Simulation summary

- inverse spinel Zn2SnO4 (Imma, orthorhombic), Mg interstitial (Mg_i): r2SCAN (remark: with one Zn atom pushed out of its site, may include the filling of a band, with the framework broken) E_b of one added Mg atom 0.60 eV